First-principles data

Crystal  Space group  Functional  Remark  Result
BiCdO3  R3  DFT-r2SCAN  -  ω$_{max}$ 580 cm-1; frequency of the highest longitudinal optical (LO) mode at the Γ point 580 cm-1; phonon band center 263 cm-1; Debye temperature from the mean phonon frequency 504 K; width of the largest phonon bandgap 17 cm-1; zero-point energy correction 48.9 meV per atom
RbSmO$_{2}$  R$\bar{3}$m  DFT-r2SCAN  -  ω$_{max}$ 498 cm-1; frequency of the highest longitudinal optical (LO) mode at the Γ point 491 cm-1; phonon band center 227 cm-1; Debye temperature from the mean phonon frequency 435 K; width of the largest phonon bandgap 17 cm-1; zero-point energy correction 42.1 meV per atom
La3MnInS7  P6_3  DFT-r2SCAN  -  ω$_{max}$ 367 cm-1; frequency of the highest longitudinal optical (LO) mode at the Γ point 367 cm-1; phonon band center 176 cm-1; Debye temperature from the mean phonon frequency 338 K; width of the largest phonon bandgap 30 cm-1; zero-point energy correction 32.8 meV per atom
rhodium silicide (RhSi)  P2$_{1}$/c  DFT-r2SCAN  may be too low, without LO-TO splitting  ω$_{max}$ 463 cm-1